compound; space group; functional; remark; result
Hg2ZnSe2S; Cmc21, orthorhombic; r2SCAN+rVV10; -; total spin moment 0.00 μB/formula unit
Fe2MnNi4; Imm2, orthorhombic; HISS; another spin order may be lower; total magnetic moment per formula unit 12.51 μB
La6YTh; Fm-3m, cubic; r2SCAN; -; net magnetic moment 0.00 μB per formula unit
CaMn2P2; P-3m1, trigonal; LDA; other calculations of this phase find no net moment; total magnetic moment 4.05 μB per formula unit
LaRu; Pm-3m, cubic; r2SCAN; -; magnetic moment per formula unit 0.00 μB
Tl2PbSiS4; Cm, monoclinic; r2SCAN+rVV10; -; magnetic moment per formula unit 0.00 μB
fct PtCo; -; PBEsol+SOC; not the ground state; net moment per formula unit 0.00 μB
Co2SnAs; P21/c, monoclinic; r2SCAN; -; net magnetic moment 0.00 μB per formula unit
PbNiF8; R-3; r2SCAN; -; magnetic moment 0.00 μB per formula unit
Cr3OsB2; Cm, monoclinic; r2SCAN; -; magnetic moment 1.89 μB/formula unit
FeCuO; P4/nmm, tetragonal; WC; not the ground state; magnetic moment per formula unit 3.07 μB
PaNi2Ge2; I4/mmm, tetragonal; PBEsol; -; total magnetic moment per formula unit 0.00 μB
Li2CaPN3; C2/c, monoclinic; r2SCAN; -; magnetic moment 0.00 μB per formula unit
AlBO2F2; Pnma, orthorhombic; PBE0; -; total magnetic moment 0.00 μB per formula unit
Ti2Pt6B; Fm-3m, cubic; BEEF-vdW; another spin order may be lower; net magnetic moment 2.79 μB per formula unit
wurtzite magnesium telluride; -; HSE06; -; net magnetic moment 0.00 μB per formula unit
LuBiF6; Fm-3m, cubic; r2SCAN; -; total magnetic moment per formula unit 0.00 μB
Mn2SeSO8; Amm2, orthorhombic; MS2; another spin order may be lower; total spin moment per formula unit 10.00 μB
CdVO3; Pnma; r2SCAN; -; net magnetic moment 1.0 μB/formula unit
layered LiVO2; R-3m, rhombohedral; r2SCAN+U; -; total spin moment 0.00 μB/formula unit
(H3O)CoF3; R3c; r2SCAN; -; magnetic moment per formula unit 0.00 μB
TlGeI3; Pnma; r2SCAN+rVV10; -; total spin moment 0.00 μB/formula unit
RbNa2BaH5; Amm2; r2SCAN; -; total spin moment 0.00 μB/formula unit
Gd2MnIr4As3; P-4m2, tetragonal; PBEsol+SOC; another spin order may be lower; magnetic moment 15.8 μB/formula unit